r2SCAN meta-GGA gives cubic SrAg3O4 in #223 a spectral reflectance R(λ) at 450 nm of 30 %, a spectral reflectance R(λ) at 550 nm of 26 %, a spectral reflectance R(λ) at 633 nm of 17 % and a spectral reflectance R(λ) at 650 nm of 13 %.
r²SCAN+U predicts that cubic Cs2NaFeF6 in #225 has a Curie–Weiss θ of -3.1 K.
r²SCAN+U predicts that monoclinic Ba3CuTa2O9 in #12 has a Ta quadrupolar coupling constant C_Q (absolute value) of 235 MHz and a highest nuclear quadrupole resonance frequency of tantalum of 48.5 MHz.
r²SCAN+rVV10 predicts that orthorhombic In5P3S3 in #25 (at T = 300 K) has a frequency at which the normalised accumulated lattice thermal conductivity reaches 50% of 41 cm⁻¹ and a frequency at which the normalised accumulated lattice thermal conductivity reaches 90% of 94 cm⁻¹.
HSE06 hybrid DFT gives MgZrPd2 in Cmmm (remark: doubtful: it includes the strain energy of another functional's geometry) a formation energy from the elements of -0.8 eV/atom.
r²SCAN+rVV10 predicts that orthorhombic CsAuPuS3 in #63 has an Au atomic magnetic moment μ(Au) of -0.07 Bohr magnetons and a Pu atomic magnetic moment μ(Pu) of 4.14 Bohr magnetons.
HSE06 hybrid DFT predicts that O-site N (NO) in tetragonal Sr2ZnSi2O7 in #113 (Wyckoff site 2c, atomic coordinates 0, 0.5, 0.84) (remark: further charges may be stable) has an acceptor ionization energy (−1/0) of 2.06 eV and an E_CBM - E(−1/0) of 3.75 eV.
r2SCAN meta-GGA predicts that a dilute solid solution of copper in cubic Co28Ni in #217 has a solution energy of Cu of 0.20 eV, a solution energy of Cu referenced to its chemical potential at saturation of 0.20 eV, a ΔV_rel(Cu) of 1.1 Å^3 and a heat of solution at saturation minus that from the element of 0.00 eV.
a dielectric-dependent hybrid + spin-orbit coupling gives the interface of Ba0.5Pb0.5Hf0.25Ge0.75O3 with KTaO3 grown on KTaO3(001) (remark: this method failed a lab check: barrier for electrons) a band offset CBM(KTaO3) − CBM(Ba0.5Pb0.5Hf0.25Ge0.75O3) of -0.059 eV.
r²SCAN+rVV10 predicts that a delafossite PtCoO2(01-12)/tetragonal LuVO4(100) junction has a shortest film–substrate distance of 1.85 Å and a potential step due to the interface dipole of -0.226 eV.
r²SCAN+rVV10 predicts that orthorhombic Y4SbSe2 in #63 has a hyperbolic window width of 0.00 eV and a mean interband ε″ (800–2500 nm) of 28.
r2SCAN meta-GGA gives cubic Pd2PtSn in #216 a theoretical fundamental gap including spin–orbit effects of 0.00 eV.
r²SCAN+rVV10 predicts that orthorhombic Cs2LiGaP2 in #72 has an electron effective mass along [100] of 0.47 m_0, an electron effective mass along c of 0.55 m_0 and a conduction-band effective mass along b of 3.0 m_0.
r2SCAN meta-GGA predicts that RbNd(CO3)2 in C2/c has a formation energy from the elements of -2.3 eV/atom.
r2SCAN meta-GGA predicts that pyrochlore Ca2Ta2O7 has a slope of E_g versus pressure of 3.3 meV/GPa, a theoretical band gap volume deformation potential of -0.55 eV, a theoretical dE_g^dir/d ln V of -0.55 eV and a bulk modulus B of 164 GPa.
r2SCAN meta-GGA predicts that tetragonal Ba2Pd4Sb3P in #115 has an average QTAIM charge of Ba of 1.30 e, an average QTAIM charge of Pd of -0.50 e, an average QTAIM charge of Sb of -0.03 e and an average QTAIM charge of P of -0.50 e.
HSE06 hybrid DFT gives a randomly substituted solid solution of MoS0.743Se1.257 in #160 a theoretical VBM–CBM gap of 1.4 eV.
r2SCAN meta-GGA predicts that tetragonal LaAg2In2 in #139 has a formation energy from the elements of -0.4 eV/atom.
r2SCAN meta-GGA gives rutile HfO2 a hull distance of 41 meV atom⁻¹, an E_coh of 7.78 eV/atom, a ρ_calc of 9.27 g/cm3 and a ΔH_f (incl. SOC) of -3.757 eV/atom. Measurements on HfO2 (monoclinic, P21/c) find a cohesive energy of 7.81 eV per atom (atomization enthalpy at 298 K, thermochemical cycle) and a formation enthalpy of -3.9547 eV/atom (298 K). Measurements on HfO2 (tetragonal, P42/nmc) find a density of 10 g/cm³ (high-temperature form).
r²SCAN+U predicts that rhombohedral TiVF6 in #148 (at T = 300 K) has a phonon frequency below which 50% of the heat is carried for a grain size of 100 nm of 99 cm⁻¹ and a phonon frequency below which 90% of the heat is carried for a grain size of 100 nm of 333 cm⁻¹.
r2SCAN meta-GGA gives Fe2Rh4ZnAl in P4/mmm a log-log slope of magnetic moment versus volume of 0.24 and a bulk modulus B of 216 GPa.
r²SCAN+rVV10 predicts that YBi3Se6 in P21/m has a hull distance of 23 meV atom⁻¹, an E_coh of 3.67 eV/atom, a ρ_calc of 6.98 g/cm3 and a ΔH_f (incl. SOC) of -0.777 eV/atom.
r²SCAN+rVV10 gives an orthorhombic ScSi(111)/WC-type MoP(10-11) junction an interface separation energy of 3.26 J m⁻², a shortest film–substrate distance of 2.37 Å and a contact potential across the interface of -0.28 eV.
HSE06 hybrid DFT gives tetragonal CrVNbN3 in #107 (remark: doubtful) a magnetic moment of 0.3 μ_B/atom.
r2SCAN meta-GGA predicts that LaSc2Pt2 in I4/mmm has a DOS at E_F of 1.26 per eV per atom.
r²SCAN+rVV10 gives monoclinic Ba2GaBiAs in #11 an EFG V_zz (Ga) of -7.56 ×10²¹ V/m², an electric field gradient asymmetry η at the gallium nucleus of 0.18, a Ga quadrupolar coupling constant C_Q (absolute value) of 31.3 MHz, a highest nuclear quadrupole resonance frequency of gallium of 15.7 MHz, an EFG V_zz (Bi) of 48.2 ×10²¹ V/m² and an electric field gradient asymmetry η at the bismuth nucleus of 0.94.
HSE06 hybrid DFT gives S-site Te (TeS) in rhombohedral Ta14AuS2 in #148 (1 out of 4) a substitution energy of 3.3 eV.
r2SCAN meta-GGA gives Ba2CdAmO6 in Fm-3m a number of electrons in occupied 5p states per Ba atom of 5.9, a centre of gravity of the occupied Ba 5p states with respect to the top of the valence band of -11.63 eV, a number of electrons in occupied 4d states per Cd atom of 9.9, a centre of gravity of the occupied Cd 4d states with respect to the top of the valence band of -6.92 eV, a number of electrons in occupied 6d states per Am atom of 1.7 and a centre of gravity of the occupied Am 6d states with respect to the top of the valence band of -3.51 eV.
SCAN predicts that La2Hf2O7 pyrochlore has a volume per atom of 14 Å³ per atom.
r2SCAN meta-GGA gives monoclinic La2PdGa2 in #12 a modulus of elasticity in shear of 26.6 GPa, an E-modulus of 70.6 GPa, a Poisson ratio (ν) of 0.33, a ρ_calc of 7.39 g/cm3, a bulk modulus B of 67.5 GPa and a universal anisotropy index A^U of 3.2.
r2SCAN meta-GGA gives ZrAu2Zn2 in Cmcm an average QTAIM charge of Zr of 1.70 e, an average QTAIM charge of Au of -1.02 e and an average QTAIM charge of Zn of 0.17 e.
r2SCAN meta-GGA gives AlRhNpO6 in P42nm an energy separation to the next valence band of the same spin of 0.00 eV.